DFT results

C6H8N4 [Pna21, orthorhombic] was studied in r2SCAN, where its unit-cell volume equals 617.8 Å³, its number of formula units Z equals 4 and its volume per atom equals 8.580 Å³. palladium ditelluride [P-3m1, trigonal] was studied in LDA, where its unit-cell volume (Z = 1) equals 70.47 Å³ and its volume per atom equals 23.49 Å³. BiIn2Ni3 [P6/mmm, hexagonal] was studied in HSE06, where its unit-cell volume equals 105.2 Å³ and its number of formula units Z equals 1. Within r2SCAN, lithium tetrahydroborate [F-43m, cubic] is found to have a unit-cell volume of 187.2 Å³ and a number of formula units Z of 4. Within PBEsol, CuGa2Pd [Fm-3m, cubic] is found to have a unit-cell volume of 221.2 Å³ and a number of atoms in the cell of 16. La3N3Ni2P2 [I4/mmm, tetragonal] was studied in r2SCAN, where its unit-cell volume equals 309.6 Å³, its number of formula units Z equals 2 and its volume per atom equals 15.48 Å³. Within r²SCAN-L, AlPt2SrTi [I-4m2, tetragonal] is found to have a unit-cell volume of 204.3 Å³, a number of formula units Z of 2 and a volume per atom of 20.43 Å³. Within HSE06+D3, titanium(II) bromide [P63/mmc, hexagonal] is found to have a unit-cell volume of 142.9 Å³, a number of atoms in the cell of 6 and a volume per atom of 23.82 Å³.